When MgZnS2 (No. 115) is calculated with HSE06, the volume of the conventional unit cell is 85.36 Å³ and the number of formula units Z is 1. We ran r²SCAN on Cu2TlGaSe4 (No. 82) and found that its volume of the conventional unit cell (Z = 2) is 379.6 Å³. We ran PBE0 on bütschliite K2Ca(CO3)2 and found that its volume of the conventional unit cell (hexagonal axes) is 462.3 Å³, its number of formula units Z is 3 and its volume per atom is 14.01 Å³. We ran PBE on CaMgGe4O10 (P1) and found that its volume of the conventional unit cell is 184.6 Å³ and its number of atoms in the cell is 16. When V2Au3Sb4 (No. 194) is calculated with r²SCAN, the volume of the conventional unit cell (18 atoms) is 381.6 Å³. We ran r²SCAN on LaZr2TiN5 (No. 62) and found that its volume of the conventional unit cell (Z = 4) is 454.7 Å³. We ran PBEsol+D3(BJ) on Ba4Zn2PNAs2 (No. 6) and found that its volume of the conventional unit cell is 267.0 Å³ and its number of atoms in the cell is 10. We ran SevenNet-l3i5 (machine-learned potential) on Mg7MnO8 (No. 123) and found that its volume of the conventional unit cell is 158.4 Å³ and its number of formula units Z is 1.